Task: estimate the r2SCAN+D3(BJ) result for triclinic Sc<sub>2</sub>AsPSe<sub>8</sub> [P1].
Answer: unit cell volume (12 atoms) 303.8 Å³ and volume per atom 25.32 Å³

Q: What does DFT (r2SCAN) give for hexagonal Hf<sub>2</sub>CoAl<sub>3</sub> [P6<sub>3</sub>/mmc]?
A: The unit cell volume is 193.3 Å³, the number of formula units Z is 2 and the volume per atom is 16.11 Å³.

Q: What does hybrid DFT (HSE06) give for kyawthuite (BiSbO4) [C2/c]?
A: The unit cell volume is 317.8 Å³ and the number of atoms in the cell is 24.

Q: What does DFT-PBEsol give for orthorhombic Cu<sub>3</sub>ClI<sub>2</sub> [Imm2]?
A: The unit cell volume (Z = 2) is 285.9 Å³.

Q: What does DFT (r2SCAN) give for cubic MgCuGe [F-43m]?
A: The unit cell volume (Z = 4) is 202.9 Å³.

Task: estimate the MACE-MPA-0 (machine-learned potential) result for tetragonal Ba<sub>4</sub>GeP [P4/mmm].
Answer: unit cell volume (Z = 1) 240.2 Å³ and volume per atom 40.04 Å³

Task: estimate the DFT (r2SCAN) result for orthorhombic ScCrO<sub>2</sub>(OH)<sub>2</sub> [Fdd2].
Answer: unit cell volume 546.6 Å³ and number of formula units Z 8

Q: What does DFT (r2SCAN) give for monoclinic Ba<sub>24</sub>Sr<sub>5</sub> [Cm]?
A: The unit cell volume is 3773 Å³, the number of formula units Z is 2 and the volume per atom is 65.05 Å³.

Task: estimate the DFT-PBEsol result for trigonal MnCo<sub>8</sub>Ni [P3m1] (remark: doubtful).
Answer: unit cell volume 102.5 Å³ and number of atoms in the cell 10

Task: estimate the DFT-PBEsol result for monoclinic NbSb<sub>2</sub> [C2/m].
Answer: unit cell volume 265.9 Å³ and number of atoms in the cell 12

Task: estimate the DFT (r2SCAN) result for orthorhombic Sc<sub>3</sub>GeS<sub>2</sub> [Immm].
Answer: unit cell volume 226.1 Å³ and number of formula units Z 2

Task: estimate the r2SCAN+rVV10 result for Ba4PdI4 [C2/m, #12].
Answer: unit cell volume (Z = 2) 806.6 Å³ and volume per atom 44.81 Å³

Task: estimate the r2SCAN+rVV10 result for Cu2ZnTiS2Se2 [Fmm2].
Answer: unit cell volume 641.6 Å³ and number of formula units Z 4

Task: estimate the DFT (r2SCAN) result for Cu2MoO4 [I-4].
Answer: unit cell volume (Z = 2) 192.5 Å³

Q: What does PET-MAD-S 1.6 (machine-learned potential) give for InGaPSb [P21/m]?
A: The unit cell volume is 185.8 Å³, the number of atoms in the cell is 8 and the volume per atom is 23.23 Å³.

Task: estimate the DFT (r2SCAN) result for rhombohedral GeSi [R-3m].
Answer: unit cell volume (hexagonal axes, 24 atoms) 513.8 Å³

Q: What does OFR2 give for orthorhombic BaCu<sub>2</sub>GeSe<sub>4</sub> [I222]?
A: The unit cell volume is 399.7 Å³ and the number of atoms in the cell is 16.

Q: What does r2SCAN+rVV10 give for orthorhombic Cs<sub>6</sub>SCl<sub>2</sub> [Pnnm]?
A: The unit cell volume (Z = 2) is 1066 Å³.

Task: estimate the DFT (r2SCAN) result for hexagonal CaNiPd<sub>4</sub> [P-6m2].
Answer: unit cell volume (Z = 1) 103.8 Å³ and volume per atom 17.30 Å³

Task: estimate the HSEsol result for hexagonal Ca<sub>5</sub>(PO<sub>4</sub>)<sub>3</sub>F [P6<sub>3</sub>/m].
Answer: unit cell volume 510.7 Å³ and number of formula units Z 2

Q: What does DFT (r2SCAN) give for orthorhombic Ac<sub>2</sub>Pt [Pnma]?
A: The unit cell volume is 395.3 Å³ and the number of formula units Z is 4.

Q: What does DFT-PBE give for Cr8Mn4Ge3Si [R-3m]?
A: The unit cell volume (hexagonal axes) is 609.6 Å³ and the number of formula units Z is 3.

Task: estimate the DFT (LDA) result for tetragonal Sr<sub>2</sub>BeN<sub>2</sub> [I4/mmm].
Answer: unit cell volume (Z = 2) 162.7 Å³ and volume per atom 16.27 Å³

Task: estimate the HSEsol result for Ba2Cu2In [Immm].
Answer: unit cell volume (10 atoms) 289.5 Å³